Computed values

Within r2SCAN, Sc2Pd9Bi [P4/mmm] is found to have a states at Fermi level with spin-orbit coupling of 0.20 per eV per atom.
Within r2SCAN, SrHfPd2 intermetallic [P4/mmm] is found to have a states at Fermi level with spin-orbit coupling of 0.54 per eV per atom.
Within r2SCAN, Ta2RuRh [I4/mmm] is found to have a states at Fermi level with spin-orbit coupling of 1.03 per eV per atom and a cohesive energy with spin-orbit coupling of 6.99 eV/atom.
ordered YIr2Sn0.5Ge1.5 [P-4m2] was studied in r2SCAN, where its states at Fermi level with spin-orbit coupling equals 0.46 per eV per atom.
Within r2SCAN, MgPtZn3 intermetallic [Cmcm] is found to have a states at Fermi level with spin-orbit coupling of 0.29 per eV per atom and a cohesive energy with spin-orbit coupling of 2.60 eV/atom.
Within r2SCAN, calcium platinum aluminum silicide (Ca2Pt3Al4Si) [P-4m2] is found to have a states at Fermi level with spin-orbit coupling of 0.41 per eV per atom and a cohesive energy with spin-orbit coupling of 4.76 eV/atom.
Within r2SCAN, Sc4Ir3Zn intermetallic [I4/mmm] is found to have a states at Fermi level with spin-orbit coupling of 0.37 per eV per atom and a cohesive energy with spin-orbit coupling of 5.53 eV/atom.
lanthanum nickel antimonide (La2NiSb) [Pnma] was studied in r2SCAN+rVV10, where its states at Fermi level with spin-orbit coupling equals 0.29 per eV per atom.
LaPtCuAl2 [P4/nmm] was studied in r2SCAN, where its states at Fermi level with spin-orbit coupling equals 0.64 per eV per atom and its cohesive energy with spin-orbit coupling equals 4.84 eV/atom.
Within r2SCAN, Y2Ir2Ga intermetallic [Immm] is found to have a states at Fermi level with spin-orbit coupling of 0.49 per eV per atom.
HfZrFeSi2 [C2/m] was studied in r2SCAN, where its states at Fermi level with spin-orbit coupling equals 0.46 per eV per atom and its cohesive energy with spin-orbit coupling equals 5.87 eV/atom.
Within r2SCAN+rVV10, Y6Sb3AsS2 [C2/m] is found to have a states at Fermi level with spin-orbit coupling of 0.29 per eV per atom.
Within r2SCAN+rVV10, silver bismuth sulfide (AgBi4S7) [Cm] is found to have a states at Fermi level with spin-orbit coupling of 0.37 per eV per atom.
Within r2SCAN+rVV10, YAgBi2 intermetallic [P4/nmm] is found to have a states at Fermi level with spin-orbit coupling of 0.28 per eV per atom.
VFeRhIr intermetallic [I-4m2] was studied in r2SCAN, where its states at Fermi level with spin-orbit coupling equals 0.75 per eV per atom and its cohesive energy with spin-orbit coupling equals 5.59 eV/atom.
ScAu6Zn6 intermetallic [Immm] was studied in r2SCAN, where its states at Fermi level with spin-orbit coupling equals 0.33 per eV per atom.
Within r2SCAN, titanium antimonide (Ti2Sb) [I4/mmm] is found to have a states at Fermi level with spin-orbit coupling of 0.64 per eV per atom.
Within r2SCAN, Hf3Ir2Zn3 intermetallic [P-62m] is found to have a states at Fermi level with spin-orbit coupling of 0.51 per eV per atom and a cohesive energy with spin-orbit coupling of 4.99 eV/atom.
Within r2SCAN+rVV10, rubidium thallium neptunium selenide (Rb4TlNp3Se8) [R-3m] is found to have a states at Fermi level with spin-orbit coupling of 0.36 per eV per atom.
Hf2Ni5Cu2 intermetallic [C2/m] was studied in r2SCAN, where its states at Fermi level with spin-orbit coupling equals 0.55 per eV per atom and its cohesive energy with spin-orbit coupling equals 5.10 eV/atom.
Within r2SCAN, Ca2IrPtAl4 intermetallic [Amm2] is found to have a states at Fermi level with spin-orbit coupling of 0.43 per eV per atom and a cohesive energy with spin-orbit coupling of 4.60 eV/atom.
Within r2SCAN, TaNi6Ga [P4/mmm] is found to have a states at Fermi level with spin-orbit coupling of 0.16 per eV per atom.
CuSbTe2 [R-3m] was studied in r2SCAN+rVV10, where its states at Fermi level with spin-orbit coupling equals 0.34 per eV per atom.
Within r2SCAN+rVV10, Sr2AgBi intermetallic [P4/mmm] is found to have a states at Fermi level with spin-orbit coupling of 0.32 per eV per atom.
calcium platinum antimonide (CaPt2Sb2) [P21/m] was studied in r2SCAN, where its states at Fermi level with spin-orbit coupling equals 0.37 per eV per atom.
silver tin telluride (AgSn4Te5) [I4/mmm] was studied in r2SCAN+rVV10, where its states at Fermi level with spin-orbit coupling equals 0.41 per eV per atom.
Cu3Sn intermetallic [Cmcm] was studied in r2SCAN, where its states at Fermi level with spin-orbit coupling equals 0.23 per eV per atom.
Pu2Br3F [C2/m] was studied in r2SCAN+rVV10, where its states at Fermi level with spin-orbit coupling equals 0.74 per eV per atom.
Within r2SCAN+rVV10, cerium silver antimonide (CeAgSb2) [P4/nmm] is found to have a states at Fermi level with spin-orbit coupling of 0.59 per eV per atom.
Within r2SCAN, neodymium iridium germanide (NdIrGe) [Pnma] is found to have a states at Fermi level with spin-orbit coupling of 0.53 per eV per atom.
Within r2SCAN, Pd4Pt4Bi intermetallic [I4/mmm] is found to have a states at Fermi level with spin-orbit coupling of 0.85 per eV per atom.
Within r2SCAN+U+rVV10, silver manganese iodide (AgMn5I12) [C2/m] is found to have a states at Fermi level with spin-orbit coupling of 0.35 per eV per atom.